Computed values

At the rev-vdW-DF2 level, Pb<sub>4</sub>S<sub>2</sub>SeTe [#6] shows a unit cell volume of 238.6 Å³, a number of formula units Z of 1 and a volume per atom of 29.83 Å³.
According to HSE06, Cr3Cu [Cmmm] has a unit cell volume of 90.45 Å³ and a number of atoms in the cell of 8.
According to PET-OMat-S (machine-learned potential), MgSrAu<sub>2</sub>Zn<sub>2</sub> [#164] has a unit cell volume (6 atoms) of 129.3 Å³.
According to PBEsol, Al<sub>2</sub>Cu<sub>3</sub>Ge [#166] has a unit cell volume (hexagonal axes, Z = 3) of 246.5 Å³.
At the PBEsol level, CoTeO<sub>3</sub> [#62] (remark: not the ground state) shows a unit cell volume of 229.8 Å³, a number of atoms in the cell of 20 and a volume per atom of 11.49 Å³.
At the MACE-MPA-0 (machine-learned potential) level, Zn<sub>3</sub>Cd<sub>3</sub>STe<sub>5</sub> [#47] shows a unit cell volume of 304.5 Å³ and a number of atoms in the cell of 12.
At the r2SCAN level, Y3Pa3Ge2Si9 [Imm2] shows a unit cell volume (Z = 2) of 665.0 Å³.
According to PBEsol, FeNiB<sub>2</sub> [#31] has a unit cell volume (Z = 2) of 61.51 Å³.
At the HSE06 level, ZnCd2Se3 [P3m1] shows a unit cell volume of 324.0 Å³ and a number of atoms in the cell of 12.
According to GAM, CsAuBr₂I [I4/mmm] has a unit cell volume (Z = 4) of 844.2 Å³ and a volume per atom of 42.21 Å³.
At the WC level, Li2PbSi [F-43m] shows a unit cell volume of 322.6 Å³, a number of formula units Z of 4 and a volume per atom of 20.16 Å³.
At the revTPSS level, LaZn<sub>4</sub>Pd [#216] shows a unit cell volume of 407.9 Å³ and a number of atoms in the cell of 24.
At the PBE level, TaAl<sub>5</sub> [#167] shows a unit cell volume (hexagonal axes) of 587.8 Å³ and a number of atoms in the cell of 36.
At the r2SCAN+U level, Sr<sub>8</sub>Y<sub>3</sub>Cu<sub>8</sub>ScNb<sub>4</sub>O<sub>32</sub> [#1] shows a unit cell volume (56 atoms) of 690.5 Å³ and a volume per atom of 12.33 Å³.
According to PBEsol, Zr<sub>2</sub>C [#62] has a unit cell volume of 200.2 Å³ and a number of atoms in the cell of 12.
At the PBE level, Cs<sub>2</sub>SnBr<sub>6</sub> [#225] shows a unit cell volume (Z = 4) of 1422 Å³.
According to r2SCAN+D3(BJ), NbWSSe3 [P3m1] has a unit cell volume of 123.7 Å³ and a number of atoms in the cell of 6.
At the PBE level, Pt<sub>2</sub>Al<sub>3</sub> [#164] shows a unit cell volume of 81.45 Å³ and a number of formula units Z of 1.
At the PET-OMAD-S (machine-learned potential) level, Sn2GeSe3 [P-3m1] shows a unit cell volume of 147.4 Å³, a number of atoms in the cell of 6 and a volume per atom of 24.57 Å³.
According to rVV10, In<sub>5</sub>BiS<sub>2</sub>Se<sub>2</sub>Te<sub>5</sub> [#8] has a unit cell volume (Z = 2) of 922.5 Å³.
At the PBEsol level, InAl<sub>2</sub>P<sub>3</sub> [#44] shows a unit cell volume of 263.2 Å³ and a number of atoms in the cell of 12.
At the PBEsol level, ZrIr2Si [Cmcm] shows a unit cell volume (16 atoms) of 245.2 Å³.
According to r2SCAN+rVV10, V<sub>2</sub>Ga<sub>5</sub> [#127] has a unit cell volume (14 atoms) of 213.9 Å³.
At the r2SCAN level, In<sub>7</sub>P<sub>2</sub>As<sub>3</sub>Sb<sub>2</sub> [#8] shows a unit cell volume of 824.6 Å³ and a number of formula units Z of 2.